DFT results

tetragonal Hf₃Pt₄Bi₂Sb₂ (hafnium platinum bismuth antimonide) in I4̄2m, No. 121 / r2SCAN / elastic constant C11 175 GPa / elastic constant C12 95.6 GPa / elastic constant C13 92.7 GPa / elastic constant C33 170 GPa / elastic constant C44 52.9 GPa / elastic constant C66 62.5 GPa
orthorhombic intermetallic MnFe₁₄Co in Cmmm, No. 65 / r2SCAN / net magnetization 2.7 Bohr magnetons per atom
CaBiTi(PO4)3 in R3c / r2SCAN / modulus of rigidity 36.0 GPa / Young modulus 96.2 GPa / Poisson's coefficient ν 0.34 / mass density 4.04 g cm⁻³ / bulk modulus under hydrostatic loading 96.5 GPa / AU 1.4
SrPdP in P-6m2 / r2SCAN / EFG Vzz (Sr) -3.54 ×10²¹ V/m² / EFG asymmetry parameter η at the Sr site 0.00 / Sr quadrupolar coupling magnitude 26.1 MHz / frequency of the uppermost Sr NQR line 4.36 MHz / EFG Vzz (P) -3.85 ×10²¹ V/m² / EFG asymmetry parameter η at the P site 0.00